DFT results

* Fr2CuCl5 (P4/mmm), +1.5% biaxial strain in the (001) plane, other dimensions held: PBEsol theoretical VBM–CBM gap 0.00 eV
* AgIrO3 (Pmma): r2SCANh theoretical VBM–CBM gap 0.00 eV
* NaBaAgGeS4 (I-4): HSE06 theoretical VBM–CBM gap 2.76 eV
* Ag₂AlGaTe₄ (Pc, no. 7): HSE06 theoretical VBM–CBM gap 1.50 eV
* AuI₂Rb₃ (Immm, no. 71): HSE06 theoretical VBM–CBM gap 3.95 eV
* BaIO₆Rh (P312, no. 149): DD-r2SCANH theoretical VBM–CBM gap 4.37 eV
* ordered InAs₀.₂₅P₀.₇₅ (Amm2, no. 38): TASK theoretical VBM–CBM gap 1.49 eV
* FeGa₆Ru (Cmmm, no. 65): HSE06 theoretical VBM–CBM gap 0.78 eV
* tetragonal hafnium dioxide, -1.2% biaxial strain parallel to (001): HSE06 theoretical VBM–CBM gap 6.41 eV [measured: unstrained HfO2 (monoclinic, P21/c): band gap 6.0 eV (approximate)]
* LiS₂Y (P3m1, no. 156): HSE06 theoretical VBM–CBM gap 3.59 eV
* AlCrUO6 (P-31c): HSE06 theoretical VBM–CBM gap 2.63 eV
* WMoPt4 (P4/mmm), +2.4% uniaxial strain along [001], other dimensions held: HSE06 theoretical VBM–CBM gap 0.00 eV
* Tl4SrCl6 (R-3c): r2SCAN+rVV10 theoretical VBM–CBM gap 3.77 eV
* La2Ni3MnSi4 (P-4m2): PBEsol theoretical VBM–CBM gap 0.00 eV
* AgKO₂ (C2/m, no. 12): HSE06 theoretical VBM–CBM gap 2.50 eV
* AsCa₄ClSSe (I4̄m2, no. 119): HSE06 theoretical VBM–CBM gap 2.27 eV